Computed values

orthorhombic MnAlF5 [Immm]
functional: DD-r²SCANH
remark: other calculations of this phase find no net moment
magnetic moment: 5.00 μB/formula unit

cubic NbIrTiAl [F-43m]
functional: LDA (VWN)
remark: not the ground state
magnetic moment: 1.49 μB/formula unit

orthorhombic BaAg [Pnma]
functional: r2SCAN
total spin moment: 0.00 μB per formula unit

tetragonal Eu2BrClF2 [P4mm]
functional: r2SCAN
total spin moment per formula unit: 14.00 μB

rhombohedral Ba2VTeO6 [R-3m]
functional: r2SCAN
total spin moment per formula unit: 0.00 μB

triclinic Ca2PbCuF8 [P-1]
functional: r2SCAN
total magnetic moment per formula unit: 1.00 μB

tetragonal GeO2 [I4/m]
functional: PBEsol
total moment μ_tot: 0.00 μB per formula unit

orthorhombic NiSBr [Pmmn]
functional: r²SCAN+rVV10
net magnetic moment: 0.00 μB per formula unit

monoclinic PtFePdNi [P2/m]
functional: PBEsol+SOC
remark: another spin order may be lower
total magnetic moment per formula unit: 4.25 μB

rhombohedral Bi2NiHfO6 [R3]
functional: r²SCAN+U+rVV10
total magnetic moment per formula unit: 0.00 μB

rhombohedral VPbO2 [R-3m]
functional: r2SCAN
remark: another spin order may be lower
magnetic moment: 1.82 μB/formula unit

orthorhombic ZrUS2Se2 [Pmn2_1]
functional: PBEsol
remark: another spin order may be lower
magnetic moment: 1.93 μB per formula unit

monoclinic Sr2Zn2As3 [C2/m]
functional: r²SCAN+rVV10
net moment per formula unit: 0.00 μB

trigonal W3VS6Se2 [P3m1]
functional: HSEsol
remark: another spin order may be lower
total spin moment per formula unit: 1.01 μB

triclinic K5NaIn2NHS5 [P1]
functional: r2SCAN
total magnetic moment: 0.00 μB per formula unit

orthorhombic K3VSi2O7 [Cmcm]
functional: PBE+U
remark: other calculations of this phase find no net moment
total magnetic moment per formula unit: 2.00 μB